First-principles data

Task: estimate the PET-OMAD-S (machine-learned potential) result for AgCu₄In₃Pd₂Sn₂ [Cm, #8].
Answer: conventional cell volume 449.0 Å³ and number of formula units Z 2

Task: estimate the optB86b-vdW result for AsBr₂SbSn₄ [P2/m, #10].
Answer: conventional cell volume 239.4 Å³ and number of atoms in the cell 8

Q: What does PBEsol give for BiS₄SbY₄ [P4/mmm, #123]?
A: The unit cell volume (Z = 1) is 260.9 Å³.

Task: estimate the r2SCAN+rVV10 result for IN₃Na₂ [P2₁/c, #14].
Answer: unit cell volume (Z = 2) 241.3 Å³

Task: estimate the r2SCAN result for La2Pd4GeP3 [P-4m2].
Answer: unit cell volume 183.2 Å³, number of atoms in the cell 10 and volume per atom 18.32 Å³

Task: estimate the r2SCAN result for AgPb2SbTe4 [P4/mmm].
Answer: volume of the unit cell 252.8 Å³, number of formula units Z 1 and volume per atom 31.60 Å³

Task: estimate the r2SCAN result for NaFeF4 [Cmc21].
Answer: unit-cell volume 320.9 Å³ and number of atoms in the cell 24

Task: estimate the GFN1-xTB (tight binding) result for Mo₃SSe₇V [Pm, #6] (remark: doubtful: it relaxed to a cell whose proportions differ from the given one's by over 8%).
Answer: unit cell volume 224.2 Å³ and number of formula units Z 1

Q: What does r2SCAN give for Ni₈Pt intermetallic [I4/mmm, #139]?
A: The volume of the unit cell is 200.2 Å³ and the number of formula units Z is 2.

Q: What does r2SCAN give for the yttrium hafnium nitride Y₄Hf₅N₁₀ [P2/m, #10]?
A: The unit-cell volume (Z = 1) is 258.2 Å³.

Task: estimate the r2SCAN result for AlB₂O₆Sc [C2/c, #15].
Answer: unit cell volume 323.2 Å³ and number of formula units Z 4

Q: What does HSE06 give for Ca2TeF2 [P-3m1]?
A: The unit-cell volume (5 atoms) is 105.4 Å³.

Q: What does rigid-ion Morse (force field) give for the strontium zirconium tin oxide Sr₂ZrSnO₆ [Amm2, #38] (remark: doubtful)?
A: The cell volume is 279.1 Å³ and the number of formula units Z is 2.

Task: estimate the PBE result for the titanium zirconium tantalum silicide TiZr₂TaSi₄ [Pmm2, #25].
Answer: conventional cell volume (Z = 1) 133.5 Å³ and volume per atom 16.68 Å³

Q: What does r2SCAN+rVV10 give for Sr(OH)F (strontium hydroxyfluoride) [Pnma, #62]?
A: The unit cell volume (16 atoms) is 185.1 Å³.

Q: What does r2SCAN give for V5WFe4 [P4/mmm] (remark: doubtful)?
A: The cell volume is 131.4 Å³ and the number of formula units Z is 1.

Q: What does r2SCAN+U give for V2WO6 [P321]?
A: The cell volume (27 atoms) is 287.0 Å³.

Task: estimate the r2SCAN result for TiRuTe [F-43m].
Answer: cell volume V 227.3 Å³ and number of atoms in the cell 12

Task: estimate the rev-vdW-DF2 result for MoS₂Te₂W [Cm, #8].
Answer: conventional cell volume (12 atoms) 266.3 Å³ and volume per atom 22.19 Å³

Q: What does PBEsol give for Lu₆PdIn₂ intermetallic [P-62m, #189]?
A: The unit cell volume (9 atoms) is 223.4 Å³ and the volume per atom is 24.83 Å³.

Task: estimate the r2SCAN result for the lead tin mercury selenide PbSn₂HgSe₄ [P2/m, #10].
Answer: unit cell volume (8 atoms) 215.3 Å³

Q: What does r2SCAN give for Eu3SnN [Pm-3m]?
A: The volume of the conventional unit cell is 126.8 Å³ and the number of atoms in the cell is 5.

Task: estimate the EAM (force field) result for Zr2Co2Cu [Immm].
Answer: unit cell volume (10 atoms) 153.1 Å³

Task: estimate the PBEsol result for TaVAl intermetallic [Imma, #74].
Answer: volume of the conventional unit cell 181.4 Å³ and number of formula units Z 4

Task: estimate the rev-vdW-DF2 result for B₂N₃Sc [P3m1, #156].
Answer: cell volume V (12 atoms) 110.9 Å³

Q: What does r2SCAN+rVV10 give for Br₄Cl₂Fr₂Po [I4/mmm, #139]?
A: The unit cell volume is 648.2 Å³, the number of atoms in the cell is 18 and the volume per atom is 36.01 Å³.

Q: What does vdW-DF-cx give for C15 Rh₂Y?
A: The conventional cell volume is 414.0 Å³, the number of atoms in the cell is 24 and the volume per atom is 17.25 Å³.

Q: What does r2SCAN+U+rVV10 give for CdMnCl4 [Fdd2]?
A: The unit cell volume (48 atoms) is 1117 Å³.

Task: estimate the MACE-MPA-0 (machine-learned potential) result for the magnesium tin phosphide Mg₂SnP₂ [P-4m2, #115].
Answer: unit-cell volume (Z = 1) 106.4 Å³

Task: estimate the r2SCAN+D4 result for LiH₂AsO₄ (lithium dihydrogen arsenate) [C2/c, #15].
Answer: volume of the conventional unit cell (32 atoms) 266.2 Å³

Task: estimate the PBE result for the yttrium scandium nitride Y₃Sc₄N₇ [R3m, #160].
Answer: conventional cell volume (hexagonal axes, 42 atoms) 541.4 Å³

Task: estimate the r2SCAN result for Dy₄NiHg intermetallic [F-43m, #216].
Answer: cell volume 2377 Å³ and number of formula units Z 16